1. Ga₂BaTe₄ (space group No. 66): r2SCAN + spin-orbit coupling (remark: The undoped crystal's own electrons and holes change the coefficient by 10 μV/K or more up to 10¹⁸ per cm³ at 600 K and up to 10¹⁹ at 900 K, and the second set's often at heavier doping and lower temperature too. Those values, of which some even have their sign reversed, hang on the gap, and on giving electrons and holes the same relaxation time. r2SCAN usually makes a gap too narrow. HSE06 gives these bands a gap of 0.95 eV) n_i(300 K) 7.9e+13 cm⁻³, n_i(600 K) 9e+16 cm⁻³, n_i(900 K) 1.2e+18 cm⁻³
2. ZrMgN₂ (space group No. 141): r2SCAN + spin-orbit coupling (remark: The undoped crystal's own electrons and holes change the coefficient by 10 μV/K or more up to 10¹⁸ per cm³ at 900 K, and the second set's often at heavier doping and lower temperature too. Those values hang on the gap, and on giving electrons and holes the same relaxation time. r2SCAN usually makes a gap too narrow. HSE06 gives these bands a gap of 1.57 eV) n_i(600 K) 2.9e+15 cm⁻³, n_i(900 K) 1.4e+17 cm⁻³